First-principles data

PBEsol gives Zr₄Ta₂N₃ (P4mm) a unit-cell volume of 129.2 Å³, a number of atoms in the cell of 9 and a volume per atom of 14.36 Å³.

r2SCAN predicts that Sc2HfAg (P4/mmm) has a volume of the conventional unit cell (Z = 1) of 86.10 Å³.

SevenNet-0 (machine-learned potential) gives Nb₃Al₅ (Cmmm) (remark: doubtful: it relaxed to a cell whose proportions differ from the given one's by over 8%) a unit cell volume (Z = 2) of 264.5 Å³ and a volume per atom of 16.53 Å³.

r2SCAN predicts that PdAl (Cmcm) has a unit cell volume of 118.3 Å³ and a number of atoms in the cell of 8.